Calculations on Rb3Tl2Cl3F2 (#139) with r2SCAN+rVV10 yield a V_zz(Tl) of -0.40 ×10²¹ V/m², a quadrupole asymmetry parameter for thallium of 0.00, a V_zz(F) of -1.49 ×10²¹ V/m² and a quadrupole asymmetry parameter for fluorine of 0.00.
Calculations on MgHf3N (Pm-3m) with r²SCAN yield an elastic shear modulus of 67 GPa and a Young's modulus E of 174 GPa.
With r²SCAN, we obtain for Sr(BF4)F (#15) (remark: elastically unstable) an elastic stiffness constant C46 of -1.2 GPa.
With r2SCAN with HSE06 band edges, we obtain for c-BN (001) with a ScNi2Ga overlayer (remark: this method failed its lab check) an E_c − E_F at the interface of 2.68 eV and an E_F − E_v at the interface of 3.10 eV.
Calculations on Y2FeC (#71) with r2SCAN+rVV10 yield an elastic stiffness constant C44 of 36.0 GPa, an elastic stiffness constant C55 of 31.7 GPa and an elastic stiffness constant C66 of 25.9 GPa.
With HSE, we obtain for Na6Sn2S7 (C2/c) a theoretical direct band gap of 3.21 eV, a theoretical band-gap energy (incl. SOC) of 3.20 eV and a theoretical smallest direct gap including spin–orbit coupling (SOC) of 3.20 eV.
With r²SCAN, we obtain for Ca4CuZn3 (#25) a 3d-projected local density of states at the Fermi level per eV per calcium atom of 0.65, a 3d-projected local density of states at the Fermi level per eV per copper atom of 0.056 and a 3d-projected local density of states at the Fermi level per eV per zinc atom of 0.006.
With r²SCAN, we obtain for Mn2Au8Ga (#12) a magnetic moment per atom of 0.0 μB/atom.